Compound, Space group, Method, Result
Cd4Sn3GeAs8, #119, PBEsol, volume of the unit cell 874.4 Å³; number of formula units Z 2
AlB6Sb7, #146, HSE06, conventional cell volume (hexagonal axes) 810.6 Å³; number of atoms in the cell 42
KNbO(P2O7), #14, r2SCAN, unit cell volume (Z = 4) 720.0 Å³
Al3N2As, #156, vdW-DF3-opt2, volume of the unit cell 168.1 Å³; number of atoms in the cell 12
NiFe2O2F4, #12, PBE, cell volume V (Z = 2) 202.1 Å³
CdTiBr6, #148, PET-OMAD-S (machine-learned potential), "unit-cell volume (hexagonal axes, 24 atoms) 653.2 Å³"
BaTiO3, Pm-3m, LDA, volume of the conventional unit cell (Z = 1) 61.14 Å³
Na8As2S, C2/m, r2SCAN+rVV10, unit cell volume 514.1 Å³; number of atoms in the cell 22; volume per atom 23.37 Å³
Ba2LiMgAu4Zn4, C2/m, PBEsol, unit cell volume (Z = 2) 517.8 Å³
In3Ga2P2Sb3, #160, HISS, cell volume V (hexagonal axes) 851.6 Å³; number of formula units Z 3; volume per atom 28.39 Å³
CsSnGaCl6, #149, MACE-MPA-0+D3(BJ) (machine-learned potential), unit cell volume 312.5 Å³; number of formula units Z 1
CoCu2Al3, Fmm2, SevenNet-l3i5 (machine-learned potential), unit cell volume (Z = 4) 322.5 Å³
BiSbO2S, #62, r2SCAN+D4, cell volume V 401.4 Å³; number of formula units Z 4; volume per atom 20.07 Å³
RbLa2Ag3Te8, #99, r2SCAN+rVV10, conventional cell volume 424.9 Å³; number of atoms in the cell 14
SrAu2Sn2, #129, r2SCAN, unit-cell volume 251.9 Å³; number of formula units Z 2; volume per atom 25.19 Å³
cuprous chromite, #194, PBEsol, volume of the conventional unit cell (Z = 2) 86.06 Å³; volume per atom 10.76 Å³